Computed values

- β-AlCaNaF6: r2SCAN (remark: signs depend on the cell's orientation) piezoelectric stress coefficient (e11) -0.02 C/m², piezoelectric stress coefficient (e14) 0.02 C/m²
- ScZr3Ga2 (space group P-4m2): MACE-MPA-0 (machine-learned potential) volume 20.8 Å³ per atom
- AlInO3 (space group Pna21): r2SCAN lattice thermal conductivity in its best direction at 300 K by the Boltzmann equation in r2SCAN 3.48 W/(m K)
- Sn4Cr3VTi8 (space group P-43m): r2SCAN volume 17.3 Å³ per atom
- ZnPtMgSc (space group F-43m): r2SCAN states at Fermi level with spin-orbit coupling 0.48 per eV per atom, cohesive energy with spin-orbit coupling 3.83 eV/atom
- InTlSe (space group C2/m): PBEsol volume 28.6 Å³ per atom
- BiAu2Pd3 (space group P-3m1): r2SCAN interband ε2 (3 eV) 12, interband ε2 (5 eV) 6.3
- Au2FeLa6 (space group P21/c): r2SCAN states at Fermi level with spin-orbit coupling 1.02 per eV per atom